{"formula": "Ba2LuBiO6", "sg": "R-3", "xc": "DFT (r2SCAN)", "unit cell volume (hexagonal axes, 30 atoms) [Å³]": 465.0}
{"formula": "tetragonal Ta8Au", "sg": "I4/mmm", "xc": "DFT (r2SCAN)", "cell volume V (Z = 2) [Å³]": 322.0}
{"formula": "TiSn2O4", "sg": "P42/mbc", "xc": "r2SCAN+rVV10", "volume of the unit cell (28 atoms) [Å³]": 424.5}
{"formula": "tetragonal LaNiGa3", "sg": "I4mm", "xc": "DFT-PBEsol", "volume of the unit cell (10 atoms) [Å³]": 182.6}
{"formula": "tetragonal Hf2N2O", "sg": "I4/mmm", "xc": "hybrid DFT (HSE06)", "conventional cell volume (10 atoms) [Å³]": 173.1, "volume per atom [Å³]": 17.31}
{"formula": "monoclinic Sr3LiIn2", "sg": "P2/m", "xc": "MACE-MPA-0 (machine-learned potential)", "cell volume V [Å³]": 208.4, "number of atoms in the cell": 6}
{"formula": "monoclinic MnTiVTe4", "sg": "Cm", "xc": "PET-OMat-S (machine-learned potential)", "remark": "not the ground state", "cell volume (Z = 2) [Å³]": 344.8}
{"formula": "rhombohedral Sr2Co3Ge", "sg": "R-3m", "xc": "hybrid DFT (HSE06)", "remark": "doubtful: the cell isn't fully relaxed", "unit cell volume (hexagonal axes) [Å³]": 372.4, "number of formula units Z": 3}